Within PET-OMat-S (machine-learned potential), RbMgTlF4 (I4mm) is found to have a cell volume (Z = 2) of 240.9 Å³.
AuAgCs₂Te₂ (P6̄m2, hexagonal) was studied in r2SCAN, where its unit-cell volume (Z = 1) equals 224.0 Å³.
AgPd₂NiMg₄ (R3̄m, rhombohedral) was studied in PBEsol, where its unit cell volume (hexagonal axes) equals 374.9 Å³ and its number of atoms in the cell equals 24.
Within PBEsol, Zn₃Mg₂S₃Te₂ (R3m, rhombohedral) is found to have a conventional cell volume (hexagonal axes) of 722.1 Å³ and a number of formula units Z of 3.
Ga4Al2AsP5 (P1) was studied in PBEsol+D3, where its unit cell volume equals 247.9 Å³, its number of atoms in the cell equals 12 and its volume per atom equals 20.66 Å³.
Within SevenNet-0 (machine-learned potential), MoSi2-type AlAu₂ is found to have a unit cell volume of 101.5 Å³ and a number of formula units Z of 2.
Ba₂Sb₂Te₅ (P2₁, monoclinic) was studied in HSEsol, where its unit cell volume (36 atoms) equals 1283 Å³ and its volume per atom equals 35.64 Å³.
Within r2SCAN, Ti2CuGa (P4/mmm) is found to have a unit cell volume (4 atoms) of 59.72 Å³.